Calculated properties

GaInCa [#186] | r²SCAN | unscreened free-electron (Drude) plasma energy: 1.84 eV | minimum Drude plasma frequency over polarization directions: 1.33 eV | lowest plasmon energy: 12.26 eV | solar absorptance of an opaque sample: 41 % | luminous transmittance of a 10 nm thick film: 9 % | width of the hyperbolic region: 0.00 eV